r²SCAN predicts that ZrNiAuAl in P6₃mc, #186 has a L* (CIELAB colour) of 75, an a* coordinate in CIELAB color space of -3, a b* value of -3 and a CIELAB chroma of 4.

r²SCAN gives Ba₂NiSi₃ in P-62m, #189 a L* (CIELAB colour) of 66, an a* coordinate in CIELAB color space of -2, a b* value of -3 and a CIELAB chroma of 4.

r²SCAN predicts that Sc₃MgRh₄ in R-3m, #166 has a L* (CIELAB colour) of 75, an a* coordinate in CIELAB color space of 4, a b* value of 17 and a CIELAB chroma of 17.

r²SCAN predicts that SrAgZn11 in C2/m has a L* (CIELAB colour) of 89, an a* coordinate in CIELAB color space of 0.00, a b* value of 0.00 and a CIELAB chroma of 1.

r²SCAN predicts that Sr₃Ga₄Sn₂ in C2/m, #12 has a L* (CIELAB colour) of 75, an a* coordinate in CIELAB color space of -2, a b* value of 5 and a CIELAB chroma of 5.

r²SCAN gives Cr2RhIr in Cmmm a L* (CIELAB colour) of 82, an a* coordinate in CIELAB color space of 1, a b* value of 3 and a CIELAB chroma of 3.

r²SCAN gives CsRu₂As₂ in I4/mmm, #139 a L* (CIELAB colour) of 70, an a* coordinate in CIELAB color space of -4, a b* value of 1 and a CIELAB chroma of 4.

r²SCAN predicts that EuPd₃Al₂ in P6/mmm, #191 has a L* (CIELAB colour) of 86, an a* coordinate in CIELAB color space of -2, a b* value of 13 and a CIELAB chroma of 13.

r²SCAN predicts that Sc₃Pd₄In in R-3m, #166 has a L* (CIELAB colour) of 68, an a* coordinate in CIELAB color space of 10, a b* value of 13 and a CIELAB chroma of 16.

r²SCAN gives YPd₁₅Sn₄ in P4/mmm, #123 a L* (CIELAB colour) of 84, an a* coordinate in CIELAB color space of -1, a b* value of 5 and a CIELAB chroma of 5.

r²SCAN predicts that Sr₂Pt₃CuSi₄ in P-4m2, #115 has a L* (CIELAB colour) of 82, an a* coordinate in CIELAB color space of 0.00, a b* value of 13 and a CIELAB chroma of 13.

r²SCAN predicts that Pd₂Au₆Al in C2/m, #12 has a L* (CIELAB colour) of 80, an a* coordinate in CIELAB color space of 3, a b* value of 8 and a CIELAB chroma of 8.

r²SCAN predicts that Pd₅AgBi₂ in I4/mmm, #139 has a L* (CIELAB colour) of 83, an a* coordinate in CIELAB color space of -1, a b* value of 3 and a CIELAB chroma of 3.

r²SCAN gives ZrFeRu₂C in P4/mmm, #123 a L* (CIELAB colour) of 78, an a* coordinate in CIELAB color space of 0.00, a b* value of 0.00 and a CIELAB chroma of 0.00.

r²SCAN gives Y₂Pt₄ZnGe₃ in P-4m2, #115 a L* (CIELAB colour) of 73, an a* coordinate in CIELAB color space of 5, a b* value of 5 and a CIELAB chroma of 7.

r²SCAN gives V₂PtGa in P4/mmm, #123 a L* (CIELAB colour) of 79, an a* coordinate in CIELAB color space of 2, a b* value of 3 and a CIELAB chroma of 3.

r²SCAN predicts that V₂Ru₃Zn in P4/mmm, #123 has a L* (CIELAB colour) of 85, an a* coordinate in CIELAB color space of 0.00, a b* value of 1 and a CIELAB chroma of 1.

r²SCAN predicts that Rh₂AuBi₂ in P4/mbm, #127 has a L* (CIELAB colour) of 76, an a* coordinate in CIELAB color space of 2, a b* value of -2 and a CIELAB chroma of 3.

r²SCAN predicts that Pd2PtBi in Pmma has a L* (CIELAB colour) of 82, an a* coordinate in CIELAB color space of 1, a b* value of 3 and a CIELAB chroma of 3.

r²SCAN gives LaAu₄Al₈Si in I4/mmm, #139 a L* (CIELAB colour) of 73, an a* coordinate in CIELAB color space of -1, a b* value of -1 and a CIELAB chroma of 2.

r²SCAN gives LaMgAuIn in F-43m, #216 a L* (CIELAB colour) of 81, an a* coordinate in CIELAB color space of 3, a b* value of 8 and a CIELAB chroma of 9.

r²SCAN predicts that Mg₇Au₂In in I4/mmm, #139 has a L* (CIELAB colour) of 87, an a* coordinate in CIELAB color space of 2, a b* value of -4 and a CIELAB chroma of 4.

r²SCAN gives Co2HfGe in Fm-3m a L* (CIELAB colour) of 78, an a* coordinate in CIELAB color space of -9, a b* value of 8 and a CIELAB chroma of 12.

r²SCAN gives UMn₄Al₈ in I4/mmm, #139 a L* (CIELAB colour) of 77, an a* coordinate in CIELAB color space of 1, a b* value of 3 and a CIELAB chroma of 3.